* triclinic In₃Au₆Bi₂Sb (No. 1): DFT (r2SCAN) volume of the unit cell (Z = 1) 273.1 Å³
* orthorhombic PtPdSi (No. 38): PET-OMAD-S (machine-learned potential) unit cell volume 253.3 Å³, number of atoms in the cell 18
* triclinic Mg₂Al₂O₅ (No. 2): DFT-PBE volume of the conventional unit cell 201.1 Å³, number of atoms in the cell 18, volume per atom 11.17 Å³
* rhombohedral MgLa₂CoO₆ (No. 148): SOGGA11 unit cell volume (hexagonal axes, 30 atoms) 343.2 Å³